compound; symmetry; case; functional; remark; result
Ag2WS4 (silver tungsten sulfide); I-42m; -; hybrid DFT (HSE06); doubtful: it includes the strain energy of another functional's geometry; E_f -0.34 eV per atom
KAg4F7; Cm; -; DFT (r2SCAN); -; "Vzz(K) 1.48 ×10²¹ V/m²; (Vxx − Vyy)/Vzz at the K site 0.82; modulus of the potassium nuclear quadrupole coupling e²Qq/h 2.15 MHz; highest zero-field quadrupole resonance frequency of the K nuclei 1.19 MHz"
FeAl6; Cmcm; dilute P impurity; DFT (r2SCAN); it replaces Al; "dissolution enthalpy under solute-saturated conditions 2.04 eV; volume difference relative to the pure host -2.2 Å³ per solute atom"
NaLi2Np3Se6; C2/m; -; DFT (r2SCAN); -; "electron effective mass mn* (density of states) 0.59 m0; 300 K effective density of conduction-band states NC 1.1e+19 per cm³; gap to the next-higher conduction band in the same spin channel 0.36 eV; absolute energy difference between the majority- and minority-spin conduction band edges 0.19 eV; valence-band hole effective mass 0.84 m0; valence band DOS mass 2.2 m0"
Sc2ZnGa8; P4/mmm; -; DFT (r2SCAN); -; "ε2 at 3 eV excluding the intraband (Drude) term 17; ε2 at 5 eV excluding the intraband (Drude) term 7.4"
AgCu2Se2; P-3m1; -; r2SCAN+rVV10; -; "energy per unit area required to peel a layer from the bulk 21.4 meV Å⁻²; energy cost per atom of exfoliating a layer 57 meV atom⁻¹; interlayer binding energy for an energetically more favourable stacking 24.1 meV Å⁻²; monolayer DOS at EF 0.42 per eV per atom; monolayer WF 5.74 eV"
Ba3Bi4O12; Im-3m; -; DFT (r2SCAN); -; V/N 16.5 Å³ per atom
Sb4Se3; R-3m; -; rVV10; -; frequency of the lowest Γ-point optical mode (negative values denote imaginary frequencies) 17.09 cm⁻¹
MgZn3O4; Pmn21; Cr on Mg's site; r2SCAN with HSE06 band edges; further charges may be stable; zero-phonon energy for hole capture at a centre of charge +1 1.98 eV
SnAsSe3; P63mc; sheet, 3 layers; HSE06+D3(BJ); -; calculated energy band gap 0.00 eV
Nb3V5O20; P4/n; -; r2SCAN+U; -; E_f -2.57 eV per atom
C6H2O2Cl4·3H2O; P-1; -; r2SCAN+rVV10; -; "mean Bader charge on carbon atoms 0.32 e; mean Bader charge on hydrogen atoms 0.64 e; mean Bader charge on oxygen atoms -1.24 e; mean Bader charge on chlorine atoms -0.20 e"
CaScPt2Ga4; Amm2; -; DFT (r2SCAN); -; "plasma frequency ωp 4.67 eV; square root of the mean-square Fermi velocity 5.85 ×10⁵ m/s; ρλ 14.1 ×10⁻¹⁶ Ω m²; ωp,min 4.09 eV; largest principal plasma frequency 5.48 eV; ρ0λ along the best axis 10.5 ×10⁻¹⁶ Ω m²"
Ca3TaN3; Cmcm; N(1s) photoemission peak, reference: TiN, in space group 225; DFT (r2SCAN); -; "core-electron binding energy (CEBE) measured from the VB top 395.54 eV; core-level shift (CLS) -1.63 eV; ΔBE (initial-state contribution) -2.06 eV; final-state contribution to the CLS 0.43 eV"
Ag2CdSnSeS3; Cm; -; r2SCAN+rVV10 and r2SCAN; -; "Fröhlich coupling constant α for electrons 0.283; electron polaron binding energy 8.0 meV; electron effective mass including polaronic renormalisation 0.11 m0; hole polaron coupling constant (Froehlich alpha) 0.675; Eb (hole polaron) 19 meV; average longitudinal optical (LO) phonon energy 28 meV"
Ag2GeTeS2; Imm2; -; r2SCAN+rVV10; -; "ρ_calc 5.35 g/cm³; energy relative to competing phases 37 meV atom⁻¹; E_coh 3.38 eV per atom"